Calculated properties

Task: estimate the DFT-r2SCAN result for tetragonal Y₂AgZnAs₂O₂ [#115].
Answer: Y-projected mean phonon frequency 165 cm-1, Ag-projected mean phonon frequency 97 cm-1, Zn-projected mean phonon frequency 124 cm-1, As-projected mean phonon frequency 139 cm-1 and O-projected mean phonon frequency 420 cm-1

Q: What does DFT-r2SCAN give for rhombohedral CuZnF₆ [#148]?
A: The average phonon wavenumber is 277 cm-1, the Debye temp. (from avg. phonon frequency) is 532 K, the largest gap in the phonon spectrum is 0 cm-1, the vibrational zero-point energy is 51.5 meV atom⁻¹ and the isochoric specific heat capacity (298 K) is 0.694 J/(g K).

Q: What does r2SCAN+U give for rhombohedral Ba₄YMn₃O₁₂ [#166]?
A: The average phonon wavenumber is 303 cm-1, the Debye temp. (from avg. phonon frequency) is 582 K, the largest gap in the phonon spectrum is 104 cm-1, the vibrational zero-point energy is 56.4 meV atom⁻¹ and the isochoric specific heat capacity (298 K) is 0.407 J/(g K).

Task: estimate the DFT-r2SCAN result for orthorhombic Pd₃S [#63].
Answer: Pd-projected mean phonon frequency 126 cm-1 and S-projected mean phonon frequency 291 cm-1

Q: What does DFT-r2SCAN give for Ba3ZnON2 [P4/mmm]?
A: The Ba-projected mean phonon frequency is 91 cm-1, the Zn-projected mean phonon frequency is 179 cm-1, the O-projected mean phonon frequency is 217 cm-1 and the N-projected mean phonon frequency is 349 cm-1.

Q: What does DFT-r2SCAN give for 15R-zinc monosulfide [#160]?
A: The Zn-projected mean phonon frequency is 151 cm-1 and the S-projected mean phonon frequency is 277 cm-1.

Task: estimate the DFT-r2SCAN result for monoclinic SnGeO₃ [#15].
Answer: Sn-projected mean phonon frequency 129 cm-1, Ge-projected mean phonon frequency 295 cm-1 and O-projected mean phonon frequency 419 cm-1

Q: What does r2SCAN+rVV10 give for tetragonal KBa₄Sb₃O [#140]?
A: The K-projected mean phonon frequency is 108 cm-1, the Ba-projected mean phonon frequency is 85 cm-1, the Sb-projected mean phonon frequency is 90 cm-1 and the O-projected mean phonon frequency is 274 cm-1.